MACE-MPA-0 (machine-learned potential) predicts that Zn2Au2La in Fmmm has a unit cell volume of 423.5 Å³, a number of atoms in the cell of 20 and a volume per atom of 21.17 Å³.
r²SCAN+rVV10 predicts that PtLaSr in Pnma has a unit cell volume of 356.5 Å³, a number of atoms in the cell of 12 and a volume per atom of 29.71 Å³.
r2SCAN meta-GGA predicts that Pb3Si2Ge in Cm has a unit cell volume (Z = 2) of 363.2 Å³.
r²SCAN+U predicts that WFeBaRaO6 in P4_2/mmc has a volume of the conventional unit cell of 278.0 Å³, a number of atoms in the cell of 20 and a volume per atom of 13.90 Å³.
r²SCAN+rVV10 predicts that PdSb2 in Pnnm has a volume of the conventional unit cell (6 atoms) of 142.1 Å³ and a volume per atom of 23.68 Å³.
r2SCAN meta-GGA gives LiNa3Cs2F6 in C2 a unit-cell volume (24 atoms) of 390.5 Å³.
WC predicts that SrLaAlO4 in I4mm has a volume of the conventional unit cell of 176.5 Å³ and a number of atoms in the cell of 14.
r2SCAN meta-GGA predicts that LaH3 (lanthanum trihydride) in Fm-3m has a conventional cell volume (16 atoms) of 172.3 Å³.
r²SCAN+D3(BJ) gives hexagonal cadmium selenide a conventional cell volume of 113.6 Å³ and a number of formula units Z of 2.
r2SCAN meta-GGA gives ThYCTe in R3m a volume of the conventional unit cell (hexagonal axes) of 285.0 Å³ and a number of formula units Z of 3.
DFT (PBEsol) gives NiCuIn in P3m1 a conventional cell volume (6 atoms) of 87.47 Å³ and a volume per atom of 14.58 Å³.
r2SCAN meta-GGA gives Y4SrSi3O13 in P6_3 a unit cell volume (42 atoms) of 523.7 Å³.
DFT (PBEsol) predicts that Pd15Ir4Ti13N6 in Pm-3m has a volume of the unit cell of 494.8 Å³ and a number of formula units Z of 1.
r2SCAN meta-GGA predicts that AlCuOSe in P2_1/c has a unit cell volume of 258.7 Å³ and a number of atoms in the cell of 16.
r2SCAN meta-GGA gives TiCu6Al5 in Cmmm a volume of the unit cell (24 atoms) of 316.1 Å³ and a volume per atom of 13.17 Å³.
r2SCAN meta-GGA predicts that L10 GaTi has a unit-cell volume (Z = 1) of 30.89 Å³.
r2SCAN meta-GGA predicts that BiAl(BO3)2 in P-31c has a unit cell volume (20 atoms) of 204.2 Å³.
vdW-DF2 gives In8Al2P8BiSb in Pm a unit-cell volume of 590.9 Å³ and a number of atoms in the cell of 20.
r2SCAN meta-GGA predicts that HfSc2N3 in P-3m1 has a unit cell volume of 68.60 Å³ and a number of atoms in the cell of 6.
rev-vdW-DF2 predicts that SnAuPd4 in C2/m has a unit cell volume (Z = 2) of 193.7 Å³.
PET-MAD-S 1.6 (machine-learned potential) gives Bi4Ir4SeS3 in R3 a volume of the conventional unit cell (hexagonal axes) of 726.1 Å³ and a number of formula units Z of 3.
DFT-LDA predicts that NaKRbAs in P6_3mc has a unit cell volume (8 atoms) of 250.6 Å³.
r2SCAN meta-GGA predicts that HfSc2P in Cmcm has a volume of the unit cell of 315.2 Å³ and a number of atoms in the cell of 16.
DFT-LDA predicts that 3C-silver has a cell volume V of 64.16 Å³, a number of atoms in the cell of 4 and a volume per atom of 16.04 Å³.
r²SCAN+D3(BJ)-ATM gives Ba4Si2Se3S5 in P1 a volume of the conventional unit cell of 390.4 Å³, a number of formula units Z of 1 and a volume per atom of 27.88 Å³.
r²SCANh gives Mn3NiLa4O12 in R-3 a unit cell volume (hexagonal axes, 60 atoms) of 703.8 Å³.
optB88-vdW gives Zr3HfO8 in Pmmm a unit-cell volume of 134.0 Å³, a number of formula units Z of 1 and a volume per atom of 11.17 Å³.
PET-MAD-S 1.6 (machine-learned potential) predicts that Sc2S2Se in Immm has a cell volume V of 228.8 Å³ and a number of formula units Z of 2.
r2SCAN meta-GGA predicts that Co2Ta3 in P4/mbm has a cell volume V (10 atoms) of 149.7 Å³.
DFT (PBE) predicts that Ti (titanium) in Fm-3m has a volume of the conventional unit cell of 69.19 Å³ and a number of atoms in the cell of 4.
PET-OMat-S (machine-learned potential) predicts that VTiMnS4 in Cm has a unit cell volume (14 atoms) of 220.6 Å³.
HSE06+D3 predicts that Sn2Sb2Te2S3 in P-3m1 has a unit cell volume (9 atoms) of 231.8 Å³.